r2SCAN+rVV10 run on KSbCl6 in C2/c (remark: without LO-TO splitting) finished: highest phonon wavenumber at q = 0 (without LO–TO splitting) = 346 1/cm